First-principles data

| formula | space group | method | remark | result |
|---|---|---|---|---|
| tetragonal BiGa2Ir4Nb4Sb | I-4 | r²SCAN | - | unit cell volume 462.0 Å³; number of atoms in the cell 24 |
| Ba2Cu | C2/m | r2SCAN+rVV10 | - | volume of the conventional unit cell 234.5 Å³; number of formula units Z 2; volume per atom 39.08 Å³ |
| AsNbO4 | Pna21 | PBEsol | - | volume of the conventional unit cell (24 atoms) 314.9 Å³; volume per atom 13.12 Å³ |
| monoclinic Al4Co2Cu | C2/m | PBEsol | - | cell volume V (14 atoms) 187.2 Å³ |
| In3IrAu2 | P4/mmm | MACE-MPA-0 (machine-learned potential) | doubtful: it relaxed to a cell whose proportions differ from the given one's by over 8% | unit cell volume 117.0 Å³; number of formula units Z 1; volume per atom 19.51 Å³ |
| rhombohedral Sc2S3 (scandium(III) sulfide) | R-3c | r²SCAN | - | unit cell volume (hexagonal axes) 635.1 Å³; number of atoms in the cell 30 |
| tetragonal CaS2Sr | P4/mmm | rVV10 | - | cell volume 102.2 Å³; number of atoms in the cell 4 |
| manganese aluminum boride MAB phase | - | SevenNet-l3i5 (machine-learned potential) | - | cell volume V 90.95 Å³; number of formula units Z 2 |
| C2GaTi3 MAX phase | - | r²SCAN | - | volume of the conventional unit cell 149.8 Å³; number of formula units Z 2 |
| monoclinic LaGe (lanthanum monogermanide) | P21/m | HSE06 | - | cell volume V (4 atoms) 107.6 Å³ |
| KLiCd2Bi2 | P-3m1 | r²SCAN | - | volume of the conventional unit cell (6 atoms) 180.5 Å³ |
| rock-salt CaO | Fm-3m | LDA | - | conventional cell volume 104.4 Å³; number of formula units Z 4 |
| monoclinic Li4NbO6Sb | C2 | MACE-MPA-0 (machine-learned potential) | - | unit-cell volume 259.8 Å³; number of atoms in the cell 24 |
| triclinic La8N16SrZr7 | P1 | r²SCAN | - | volume of the unit cell 482.2 Å³; number of atoms in the cell 32; volume per atom 15.07 Å³ |
| orthorhombic B6NpReU | Pbam | r²SCAN | - | unit cell volume 387.4 Å³; number of formula units Z 4; volume per atom 10.76 Å³ |
| monoclinic C3Hf4Lu2N3 | P2/m | PBEsol | - | cell volume 147.5 Å³; number of formula units Z 1 |